{"formula": "melt-quenched amorphous germanium-antimony-tellurium-selenium (28 at.% Ge, 19 at.% Sb, 26 at.% Te and 27 at.% Se)", "xc": "r²SCAN+rVV10", "remark": "a learned potential made the glass; this method failed its lab check; its conductivities tend to be low", "κ_AF(300 K) [W/m-K]": 0.162, "thermal diffusivity at 300 K [mm²/s]": 0.124}
{"formula": "melt-quenched amorphous Hf-Ti-Al-Zr-O (cation ratio Hf:Ti:Al:Zr = 71:14:9:6)", "xc": "r²SCAN+rVV10", "remark": "a learned potential made the glass; this method failed its lab check; its conductivities tend to be low", "κ_AF(300 K) [W/m-K]": 0.862, "thermal diffusivity at 300 K [mm²/s]": 0.337}
{"formula": "melt-quenched amorphous Zn-In-Zr-O (cation ratio Zn:In:Zr = 64:22:14)", "xc": "r²SCAN+rVV10", "remark": "a learned potential made the glass; this method failed its lab check; its conductivities tend to be low", "κ_AF(300 K) [W/m-K]": 0.850, "thermal diffusivity at 300 K [mm²/s]": 0.318}
{"formula": "melt-quenched amorphous boron-nitrogen (76 at.% B and 24 at.% N, mass density 2.393 g cm⁻³)", "xc": "r²SCAN+rVV10", "remark": "a learned potential made the glass; this method failed its lab check; its conductivities tend to be low", "κ_AF(300 K) [W/m-K]": 1.71, "thermal diffusivity at 300 K [mm²/s]": 0.702}
{"formula": "melt-quenched amorphous HZO (Zr:Hf = 57:43)", "xc": "r²SCAN+rVV10", "remark": "a learned potential made the glass; this method failed its lab check; its conductivities tend to be low", "κ_AF(300 K) [W/m-K]": 0.943, "thermal diffusivity at 300 K [mm²/s]": 0.367}
{"formula": "melt-quenched amorphous Pb-Nb-Hf-Bi-O (cation ratio Pb:Nb:Hf:Bi = 45:27:20:8)", "xc": "r²SCAN+rVV10", "remark": "a learned potential made the glass; this method failed its lab check; its conductivities tend to be low", "κ_AF(300 K) [W/m-K]": 0.514, "thermal diffusivity at 300 K [mm²/s]": 0.247}
{"formula": "melt-quenched amorphous Ti-Bi-Te-O (cation ratio Ti:Bi:Te = 62:17:21)", "xc": "r²SCAN+rVV10", "remark": "a learned potential made the glass; this method failed its lab check; its conductivities tend to be low", "κ_AF(300 K) [W/m-K]": 0.782, "thermal diffusivity at 300 K [mm²/s]": 0.334}
{"formula": "melt-quenched amorphous Hf-Nb-O (cation ratio Hf:Nb = 56:44)", "xc": "r²SCAN+rVV10", "remark": "a learned potential made the glass; this method failed its lab check; its conductivities tend to be low", "κ_AF(300 K) [W/m-K]": 0.760, "thermal diffusivity at 300 K [mm²/s]": 0.326}
{"formula": "melt-quenched amorphous germanium-antimony-selenium (36 at.% Ge, 26 at.% Sb and 38 at.% Se)", "xc": "r²SCAN+rVV10", "remark": "a learned potential made the glass; this method failed its lab check; its conductivities tend to be low", "κ_AF(300 K) [W/m-K]": 0.172, "thermal diffusivity at 300 K [mm²/s]": 0.122}
{"formula": "melt-quenched amorphous Hf-Al-Y-La-O (cation ratio Hf:Al:Y:La = 51:20:15:14)", "xc": "r²SCAN+rVV10", "remark": "a learned potential made the glass; this method failed its lab check; its conductivities tend to be low", "κ_AF(300 K) [W/m-K]": 0.792, "thermal diffusivity at 300 K [mm²/s]": 0.328}
{"formula": "amorphous Si86C14 at 2.503 g/cm³", "xc": "r²SCAN+rVV10", "remark": "a learned potential made the glass; this method failed its lab check; its conductivities tend to be low", "κ_AF(300 K) [W/m-K]": 0.752, "thermal diffusivity at 300 K [mm²/s]": 0.411}
{"formula": "melt-quenched amorphous germanium-antimony-selenium (38 at.% Ge, 25 at.% Sb and 37 at.% Se)", "xc": "r²SCAN+rVV10", "remark": "a learned potential made the glass; this method failed its lab check; its conductivities tend to be low", "κ_AF(300 K) [W/m-K]": 0.181, "thermal diffusivity at 300 K [mm²/s]": 0.127}
{"formula": "amorphous Si52La35Al13 oxide", "xc": "r²SCAN+rVV10", "remark": "a learned potential made the glass; this method failed its lab check; its conductivities tend to be low", "κ_AF(300 K) [W/m-K]": 0.661, "thermal diffusivity at 300 K [mm²/s]": 0.329}
{"formula": "amorphous As44Si20Se36", "xc": "r²SCAN+rVV10", "remark": "a learned potential made the glass; this method failed its lab check; its conductivities tend to be low", "κ_AF(300 K) [W/m-K]": 0.144, "thermal diffusivity at 300 K [mm²/s]": 0.109}
{"formula": "melt-quenched amorphous Si30.4Mg6.7O53.4N9.4", "xc": "r²SCAN+rVV10", "remark": "a learned potential made the glass; the cells have voids; this method failed its lab check; its conductivities tend to be low", "κ_AF(300 K) [W/m-K]": 0.996, "thermal diffusivity at 300 K [mm²/s]": 0.529}
{"formula": "melt-quenched amorphous Nb-La-Ti-O (cation ratio Nb:La:Ti = 39:37:24)", "xc": "r²SCAN+rVV10", "remark": "a learned potential made the glass; this method failed its lab check; its conductivities tend to be low", "κ_AF(300 K) [W/m-K]": 0.765, "thermal diffusivity at 300 K [mm²/s]": 0.337}